Simulation summary

crystal	symmetry	theory	result
C2HgN2S2	C2/m	HSE06+D3	unit cell volume 289.7 Å³; number of formula units Z 2
Hf<sub>5</sub>C<sub>4</sub>N	Immm	DFT-PBEsol	volume of the unit cell 241.6 Å³; number of atoms in the cell 20
Ag	R-3m	PET-MAD-S 1.6 (machine-learned potential)	unit cell volume (hexagonal axes) 157.2 Å³; number of atoms in the cell 9
Ba-Ir-Zn-In compound Ba<sub>3</sub>Ir<sub>7</sub>Zn<sub>4</sub>In<sub>4</sub>	Cmmm	DFT-r2SCAN	unit cell volume 733.7 Å³; number of atoms in the cell 36